Simulation summary

| Formula | Space group | Case | Functional | Remark | Result |
|---|---|---|---|---|---|
| breyite (CaSiO3) | P-1 | Ca vacancy, site 2i at 0.41 0.77 0.35 | r2SCAN with HSE06 band edges | - | zero-phonon line for electron capture in charge state -1 4.20 eV; d_FC (electron capture, initial charge state -1) 1.36 eV; average vibrational quantum for electron capture by a centre of charge -1 82 meV; lower-bound estimate of the Huang–Rhys parameter S for electron trapping in charge state -1 16.7; classical nonradiative multiphonon (NMP) barrier for electron capture in charge state -1 1.48 eV; luminescence peak if a centre of charge -1 captures an electron radiatively 2.84 eV |
| ScIn(BO3)2 | R-3 | B vacancy | r2SCAN with HSE06 band edges | - | ZPL energy for hole capture by the -3 charge state 3.19 eV; lattice relaxation energy for hole capture by the -3 charge state 0.84 eV; avg. phonon energy (h⁺ capture at q = -3) 63 meV; lower bound on the electron–phonon coupling strength (Huang–Rhys S) for hole capture at defect charge -3 13.4; classical NMP hole-capture barrier (initial charge state -3) 1.65 eV; emission maximum assuming radiative hole capture by a center of charge -3 2.36 eV |
| ordered Cd₀.₅Zn₀.₅O | Pna2₁ | N_O center, 4a (0.1, 0.14, 0.41) | r2SCAN with HSE06 band edges | - | ZPL energy for hole capture by the -1 charge state 1.40 eV; lattice relaxation energy for hole capture by the -1 charge state 0.34 eV; avg. phonon energy (h⁺ capture at q = -1) 37 meV; lower bound on the electron–phonon coupling strength (Huang–Rhys S) for hole capture at defect charge -1 9.3; classical NMP hole-capture barrier (initial charge state -1) 0.81 eV; emission maximum assuming radiative hole capture by a center of charge -1 1.05 eV |
| ordered ZnSe₀.₂S₀.₈ | I4̄m2 | S_Zn center, 4e (0, 0, 0.2) | r2SCAN with HSE06 band edges | - | ZPL energy for hole capture by the -1 charge state 1.93 eV; lattice relaxation energy for hole capture by the -1 charge state 1.07 eV; emission maximum assuming radiative hole capture by a center of charge -1 0.86 eV; emission FWHM at room temperature for hole capture in charge state -1 0.56 eV |
| ordered Mg₀.₇₅Zn₀.₂₅O | P4̄3m | Li_Zn center | r2SCAN with HSE06 band edges | further charges may be stable | zero-phonon line for electron capture in charge state 0 2.65 eV; d_FC (electron capture, initial charge state 0) 1.09 eV; average vibrational quantum for electron capture by a centre of charge 0 57 meV; lower-bound estimate of the Huang–Rhys parameter S for electron trapping in charge state 0 19.0; classical nonradiative multiphonon (NMP) barrier for electron capture in charge state 0 0.56 eV; luminescence peak if a centre of charge 0 captures an electron radiatively 1.57 eV |
| Ga2SbSe4 | P4/nnc | Br on Se's site | r2SCAN+rVV10 with HSE06 band edges | - | ZPL energy for hole capture by the -3 charge state 1.55 eV; lattice relaxation energy for hole capture by the -3 charge state 0.19 eV; avg. phonon energy (h⁺ capture at q = -3) 21 meV; lower bound on the electron–phonon coupling strength (Huang–Rhys S) for hole capture at defect charge -3 9.1; classical NMP hole-capture barrier (initial charge state -3) 2.46 eV; emission maximum assuming radiative hole capture by a center of charge -3 1.36 eV |
| Li₃NbO₄ | P2/c | Ti_Nb center | r2SCAN with HSE06 band edges | further charges may be stable | zero-phonon line for electron capture in charge state 0 4.11 eV; d_FC (electron capture, initial charge state 0) 1.49 eV; average vibrational quantum for electron capture by a centre of charge 0 63 meV; lower-bound estimate of the Huang–Rhys parameter S for electron trapping in charge state 0 23.5; classical nonradiative multiphonon (NMP) barrier for electron capture in charge state 0 1.15 eV; luminescence peak if a centre of charge 0 captures an electron radiatively 2.62 eV |
| CaZn(CO₃)₂ | R3̄ | N_O center | r2SCAN with HSE06 band edges | further charges may be stable | zero-phonon line for electron capture in charge state 0 3.30 eV; d_FC (electron capture, initial charge state 0) 1.41 eV; average vibrational quantum for electron capture by a centre of charge 0 94 meV; lower-bound estimate of the Huang–Rhys parameter S for electron trapping in charge state 0 14.9; classical nonradiative multiphonon (NMP) barrier for electron capture in charge state 0 0.64 eV; luminescence peak if a centre of charge 0 captures an electron radiatively 1.89 eV |
| Ba₂ZnN₂ | I4/mmm | N_Zn center | r2SCAN with HSE06 band edges | further charges may be stable | ZPL energy for hole capture by the +1 charge state 0.67 eV; classical NMP hole-capture barrier (initial charge state +1) 0.00 eV |
| Ba(OH)I | Pnma | N_O center | r2SCAN+rVV10 with HSE06 band edges | - | ZPL energy for hole capture by the -1 charge state 2.72 eV; lattice relaxation energy for hole capture by the -1 charge state 0.80 eV; avg. phonon energy (h⁺ capture at q = -1) 31 meV; lower bound on the electron–phonon coupling strength (Huang–Rhys S) for hole capture at defect charge -1 26.3; emission maximum assuming radiative hole capture by a center of charge -1 1.92 eV |
| Bi₃TaO₇ | P1̄ | W_Ta center, 1b (0, 0, 0.5) | r2SCAN with HSE06 band edges | further charges may be stable | ZPL energy for hole capture by the 0 charge state 2.76 eV; lattice relaxation energy for hole capture by the 0 charge state 0.81 eV; avg. phonon energy (h⁺ capture at q = 0) 73 meV; lower bound on the electron–phonon coupling strength (Huang–Rhys S) for hole capture at defect charge 0 11.1; emission maximum assuming radiative hole capture by a center of charge 0 1.95 eV |
| Mg₃MoN₄ | Pmn2₁ | Moᵢ center | r2SCAN with HSE06 band edges | further charges may be stable | ZPL energy for hole capture by the +1 charge state 2.57 eV; lattice relaxation energy for hole capture by the +1 charge state 0.37 eV; avg. phonon energy (h⁺ capture at q = +1) 79 meV; lower bound on the electron–phonon coupling strength (Huang–Rhys S) for hole capture at defect charge +1 4.7; classical NMP hole-capture barrier (initial charge state +1) 3.25 eV; emission maximum assuming radiative hole capture by a center of charge +1 2.20 eV |